Calculated properties

[r2SCAN meta-GGA] SrAgTeF in P4/nmm: volume of the unit cell (8 atoms) = 182.0 Å³